First-principles data

Calculations on MoW₄Nb [C2/m, No. 12] with DFT-r2SCAN yield a stiffness coefficient c11 of 451 GPa, a stiffness coefficient c12 of 218 GPa, a stiffness coefficient c13 of 191 GPa, a stiffness coefficient c22 of 459 GPa, a stiffness coefficient c23 of 182 GPa and a stiffness coefficient c33 of 487 GPa.
Calculations on BeZn4Se3Te2 [Imm2] (-1.5% uniaxial strain along [010], other dimensions held) with DFT-PBEsol (remark: without LO-TO splitting) yield a maximum zone-center phonon frequency (no LO-TO splitting) of 490 1/cm.
Calculations on GaNa₅Ge₂ [P2₁/m, No. 11] with DFT-r2SCAN yield an average partial charge on sodium by Bader partitioning of 0.78 e, an average partial charge on gallium by Bader partitioning of -0.55 e and an average partial charge on germanium by Bader partitioning of -1.67 e.
Calculations on neodymium(III) telluride [Pnma, No. 62] (at 600 K) with r²SCAN+rVV10 yield a heat-carrier mean free path (median) of 7.6 nm, a thermal-conductivity-weighted median phonon group velocity of 1.6 km s⁻¹ and a median τ_ph (heat carriers) of 4.5 ps.